Simulation summary

[PBE+D3(BJ)] Pt₂STe₃ in P3m1: cell volume V = 131.8 Å³, number of formula units Z = 1
[revPBE] Ge₃O₈Pb in Cmmm: unit cell volume = 275.8 Å³, number of formula units Z = 2
[DFT (PBEsol)] Rb3GaH6 in Fm-3m: volume of the conventional unit cell = 669.9 Å³, number of atoms in the cell = 40
[vdW-DF-cx] MgLu3C in Pm-3m: unit cell volume = 110.5 Å³, number of atoms in the cell = 5, volume per atom = 22.10 Å³
[DFT (r2SCAN)] B₂O₁₀Rb₂Si₃ in Cc: unit-cell volume (Z = 4) = 892.2 Å³, volume per atom = 13.12 Å³
[DFT (PBE)] BrCl₂Na₃ in P-6m2: unit cell volume (Z = 1) = 148.1 Å³
[r2SCAN+U] C₄Mn₃NaO₁₂ in C2: cell volume V (Z = 2) = 427.6 Å³, volume per atom = 10.69 Å³
[DFT (r2SCAN)] NbNi₆Ta in Pmm2: volume of the unit cell (8 atoms) = 96.08 Å³, volume per atom = 12.01 Å³
[DFT (PBE)] Co₁₀DyMo₂ in Immm: conventional cell volume (26 atoms) = 330.7 Å³, volume per atom = 12.72 Å³
[r2SCAN+rVV10] Ca₃S₄Sb₂Te₂ in R-3m: unit cell volume (hexagonal axes) = 866.2 Å³, number of atoms in the cell = 33
[r2SCAN+rVV10] BaLaAlTe4 in P21/m: conventional cell volume = 496.0 Å³, number of atoms in the cell = 14
[SG4] Ag₄AlInPt₂ in P-6m2: conventional cell volume (8 atoms) = 141.9 Å³
[r2SCAN+U] NiMnCr2O6 in R3: cell volume V (hexagonal axes, 30 atoms) = 288.3 Å³
[SevenNet-0 (machine-learned potential)] MgNbO₃ in Cmcm: cell volume V (20 atoms) = 317.8 Å³, volume per atom = 15.89 Å³
[DFT (r2SCAN)] LaFe4Sb12 in Im-3: volume of the unit cell = 771.8 Å³, number of atoms in the cell = 34
[DFT (r2SCAN)] CaO₂Sr in P4/mmm: conventional cell volume = 62.78 Å³, number of atoms in the cell = 4
[DFT (r2SCAN)] Mn4Co4Rh4SnSb3 in P4/mmm: cell volume (Z = 1) = 230.7 Å³
[DFT (r2SCAN)] GeMoSi in I4mm: unit cell volume (Z = 2) = 85.14 Å³
[DFT (PBEsol)] GaAl4N5 in Imm2: unit cell volume = 213.2 Å³, number of formula units Z = 2, volume per atom = 10.66 Å³
[DFT (PBEsol)] Rb4ClF3 in Pm-3m: cell volume V = 210.7 Å³, number of formula units Z = 1, volume per atom = 26.34 Å³
[r2SCAN+rVV10] AlSb₃Sn₃ in P3m1: unit cell volume (77 atoms) = 2235 Å³
[DFT (LDA)] AgHg₂ScSe₄ in I-42m: unit cell volume = 434.2 Å³, number of atoms in the cell = 16
[DFT (r2SCAN)] B₆W in P-1: cell volume = 585.9 Å³, number of formula units Z = 10
[EAM (force field)] Ni₅Ti in Cmmm: conventional cell volume (12 atoms) = 140.7 Å³